First-principles data

crystal & symmetry & case & functional & result \\
\hline
orthorhombic Mg₅SSe₄ & Immm, orthorhombic & Sb substitutional on S, on 1 of 7 sublattice sites & DD-RSH-CAM & calculated energy gap between occupied and unoccupied states 1.355 eV; total spin moment ms of the cell 1 μB; max. atomic spin moment ms 0.366 μB \\
monoclinic Sb₄Te₃ & C2/m, monoclinic & Mo substitutional on Sb (site 4 of 4), on 1 of 24 sublattice sites & r2SCAN+rVV10 & calculated energy gap between occupied and unoccupied states 0.000 eV \\
trigonal Ga₆PAs₂Sb₃ & P3m1, trigonal & neutral antisite Sb on the As sublattice (site 1 of 2), supercell of 36 atoms & HSE06 & calculated energy gap between occupied and unoccupied states 0.106 eV \\
tetragonal InTiHf₂N & P4/mmm, tetragonal & - & BLYP & calculated energy gap between occupied and unoccupied states 0.000 eV \\
Mo3S5Se & P3m1 & Bi substituting for Mo (site 2 of 3), 1 in 12 & r²SCAN & calculated energy gap between occupied and unoccupied states 0.000 eV \\
orthorhombic Nb₆Ta₂AsP₇ & Amm2, orthorhombic & - & HSE06 & calculated energy gap between occupied and unoccupied states 0.000 eV \\